Computed values

Within r2SCAN+rVV10, AgICl₂ (space group C2/m, No. 12) is found to have an average Ag Bader charge of 0.65 e, an average I Bader charge of 0.34 e and an average Cl Bader charge of -0.50 e. Within r2SCAN meta-GGA, CaCu2AgAs2 (space group P-3m1) is found to have a principal component of the electric field gradient at the calcium site of 0.30 ×10²¹ V/m², an asymmetry parameter η of the Ca EFG tensor of 0.00, a magnitude of C_Q(Ca) of 0.300 MHz, a highest nuclear quadrupole resonance frequency of calcium of 0.064 MHz, a principal component of the electric field gradient at the copper site of 2.37 ×10²¹ V/m² and an asymmetry parameter η of the Cu EFG tensor of 0.00. TiIrPtZn (space group F-43m, No. 216) was studied in r2SCAN meta-GGA, where its number of 3d electrons per zinc atom in filled states equals 10 and its occupied Zn 3d band center relative to the Fermi level equals -7.73 eV. Ba₂BiZnO₅ (space group Cmc2₁, No. 36) was studied in r2SCAN meta-GGA, where its ρ × λ (worst axis) equals 915 ×10⁻¹⁶ Ω m². The (210) surface plane of β′-AgZn was studied in r2SCAN meta-GGA, where its surface energy equals 1.11 J/m². MoAs (molybdenum monoarsenide) (space group P-6m2, No. 187) was studied in DFT (PBEsol), where its DOS within ~0.4 eV of E_F equals 0.472 states/eV per atom. Cu₂Sb₂Se₅ (space group C2/m, No. 12) was studied in r2SCAN+rVV10, where its calculated band gap including spin-orbit coupling equals 0.00 eV. Within HSE06+D3, Sm₂O₂Se (space group P-3m1, No. 164) is found to have a formation energy from the elements of -3.33 eV per atom. Within r2SCAN meta-GGA, YMgIn (space group P-62m, No. 189) is found to have a real part of the dielectric function at 633 nm of -4.3 and an imaginary part of the dielectric function at 633 nm of 25. The (0001) surface plane of Zr₃Sn₂N₂ (space group R-3m, No. 166) was studied in the study of adsorption in HSE06 (starting from r2SCAN's structures), where its H adsorption energy (HSE06) equals 0.01 eV, its E_ads of OH (HSE06) equals 0.27 eV and its difference in adsorption energy (H minus OH) at the HSE06 level equals -0.26 eV. CaV₃O₅ (space group P2₁/m, No. 11) was studied in r2SCAN+U, where its maximum local magnetic moment equals 2.00 μ_B, its saturation magnetic polarisation J_s equals 0.00 T and its min(E_non-FM) − E_FM equals -109 meV per magnetic atom. CsBiCrCl₆ (space group C2, No. 5) was studied in r2SCAN+U+rVV10 shifted to the HSE06 gap, where its RI at 589 nm (21° from the c axis) equals 1.74, its real part of the refractive index for E ∥ b at 589 nm equals 1.78 and its refractive index at 589 nm for light polarized at 23° to a equals 1.79. Within r2SCAN meta-GGA, CaNiGe (space group I41md) is found to have a Fermi-level DOS projected onto Ca 3d orbitals (per eV per Ca atom) of 0.25, a Fermi-level DOS projected onto Ni 3d orbitals (per eV per Ni atom) of 0.62, a Fermi-level DOS projected onto Ge 4s orbitals (per eV per Ge atom) of 0.021 and a Fermi-level DOS projected onto Ge 4p orbitals (per eV per Ge atom) of 0.55. Within r2SCAN meta-GGA, MgMnHfSe₄ (space group Imma, No. 74) is found to have a phonon contribution to the Helmholtz free energy (T = 50 K) of 26 meV/atom, a phonon contribution to the Helmholtz free energy (T = 100 K) of 21 meV/atom, a phonon contribution to the Helmholtz free energy (T = 200 K) of -2 meV/atom, a phonon contribution to the Helmholtz free energy (T = 298 K) of -36 meV/atom, a phonon contribution to the Helmholtz free energy (T = 600 K) of -184 meV/atom and a phonon contribution to the Helmholtz free energy (T = 1000 K) of -440 meV/atom. Within r2SCAN meta-GGA, La₃Au₇Ge₄ (space group C2/m, No. 12) is found to have an unscreened plasma frequency of 2.84 eV, a root-mean-square Fermi velocity of 4.28 ×10⁵ m/s, a ρλ of 28.3 ×10⁻¹⁶ Ω m², a min. plasma freq. of 2.28 eV, a highest plasma frequency ω_p in any direction of 3.53 eV and a resistivity–mean free path product along the best axis of 18.7 ×10⁻¹⁶ Ω m². HfTa₂Mo₃ (space group P4/mmm, No. 123) was studied in r2SCAN meta-GGA, where its average volume per atom equals 17.1 Å^3/atom.